First-principles data

## lithium tetrachloroaluminate (#14)
r2SCAN results
root-mean-square displacement of lithium atoms along a at 298 K: 0.198 Å
rms displacement of Li along the b axis at 298 K: 0.245 Å
rms displacement of Li along c at 298 K: 0.218 Å
root-mean-square displacement of aluminum atoms along a at 298 K: 0.142 Å
rms displacement of Al along the b axis at 298 K: 0.181 Å
rms displacement of Al along c at 298 K: 0.156 Å

## strontium tin selenide (Sr4SnSe5) (#79)
r2SCAN+rVV10 results
rms displacement of Sr along c at 298 K: 0.102 Å
Sr RMS displacement ⊥ c at 298 K: 0.102 Å
rms displacement of Sn along c at 298 K: 0.111 Å
Sn RMS displacement ⊥ c at 298 K: 0.134 Å
rms displacement of Se along c at 298 K: 0.104 Å
Se RMS displacement ⊥ c at 298 K: 0.104 Å

## zinc carbonate (#62)
r2SCAN results
root-mean-square displacement of zinc atoms along a at 298 K: 0.090 Å
rms displacement of Zn along the b axis at 298 K: 0.082 Å
rms displacement of Zn along c at 298 K: 0.092 Å
root-mean-square displacement of carbon atoms along a at 298 K: 0.080 Å
rms displacement of C along the b axis at 298 K: 0.075 Å
rms displacement of C along c at 298 K: 0.077 Å

## CuO8S2Zn (#14)
r2SCAN results
root-mean-square displacement of copper atoms along a at 298 K: 0.111 Å
rms displacement of Cu along the b axis at 298 K: 0.090 Å
rms displacement of Cu along c at 298 K: 0.077 Å
root-mean-square displacement of zinc atoms along a at 298 K: 0.090 Å
rms displacement of Zn along the b axis at 298 K: 0.096 Å
rms displacement of Zn along c at 298 K: 0.090 Å